Calculated properties

YCr₂As₃ (P6₃/mcm, hexagonal)
functional: r2SCAN+rVV10
unit cell volume (12 atoms): 232.4 Å³

AgGa2PSe2 (I-4m2)
functional: r2SCAN
conventional cell volume: 278.9 Å³
number of formula units Z: 2

CaPb3 (Pm-3m)
functional: PET-OMAD-S (machine-learned potential)
unit cell volume: 115.0 Å³
number of atoms in the cell: 4

Mg₂Si (P6₃/mmc, hexagonal)
functional: PBE
unit cell volume (6 atoms): 113.1 Å³
volume per atom: 18.85 Å³

ZrPtPdZn (Imm2, orthorhombic)
functional: r2SCAN
unit cell volume (Z = 2): 131.2 Å³
volume per atom: 16.39 Å³

SnPtS₄ (P3m1, trigonal)
functional: PBE+rVV10L
volume of the unit cell (6 atoms): 130.0 Å³

Rb3NiH6 (Fm-3m)
functional: MACE-MPA-0 (machine-learned potential)
cell volume V (Z = 4): 667.4 Å³

Li2SrCaF6 (P21/m)
functional: r2SCAN
conventional cell volume (20 atoms): 228.6 Å³

Y₂SiS (I4₁/amd, tetragonal)
functional: PBEsol
conventional cell volume (16 atoms): 355.7 Å³

ordered Zr₀.₅Ti₀.₅Se (P2₁/m, monoclinic)
functional: r2SCAN
volume of the conventional unit cell: 153.7 Å³
number of atoms in the cell: 8

Ni5Al6O14 (P-1)
functional: r2SCAN
unit cell volume: 460.0 Å³
number of atoms in the cell: 50

Ba₂Lu₂O₅ (Ima2, orthorhombic)
functional: SevenNet-0 (machine-learned potential)
cell volume V (Z = 4): 654.5 Å³

MnSO₃·H₂O (C2, monoclinic)
functional: r2SCAN+U
unit cell volume (32 atoms): 366.7 Å³

Cu₃Al₂Sn (Amm2, orthorhombic)
functional: PBEsol
volume of the conventional unit cell: 176.8 Å³
number of formula units Z: 2

HfWO₅ (I4mm, tetragonal)
functional: PET-OMAD-S (machine-learned potential)
volume of the conventional unit cell: 268.4 Å³
number of formula units Z: 2

LiMg₃Pt₂Ga₂ (P3m1, trigonal)
functional: r2SCAN
cell volume V (8 atoms): 137.4 Å³

Sr₃Hg₃As₂P (P6̄, hexagonal)
functional: PET-OMat-S (machine-learned potential)
unit-cell volume (Z = 1): 239.4 Å³
volume per atom: 26.60 Å³

Ti₆MoCu (I4/mmm, tetragonal)
functional: EAM (force field)
remark: doubtful: it relaxed to a cell whose proportions differ from the given one's by over 8%
conventional cell volume (16 atoms): 268.7 Å³

CuGaO₂ (R3m, rhombohedral)
functional: LDA
conventional cell volume (hexagonal axes): 139.0 Å³
number of formula units Z: 3
volume per atom: 11.58 Å³

Na4Fe4PAs3 (Pmm2)
functional: PET-OMat-S (machine-learned potential)
unit cell volume (12 atoms): 210.8 Å³

Al₃BC (P6₃/mmc, hexagonal)
functional: r2SCAN
unit cell volume (10 atoms): 120.8 Å³

Sc₂NbVO₈ (I4̄m2, tetragonal)
functional: PBEsol
cell volume: 291.8 Å³
number of formula units Z: 2

KZnSn (P6₃/mmc, hexagonal)
functional: r2SCAN+rVV10
volume of the unit cell (6 atoms): 189.6 Å³

hcp Re
functional: optB88-vdW
volume of the conventional unit cell: 29.90 Å³
number of atoms in the cell: 2
volume per atom: 14.95 Å³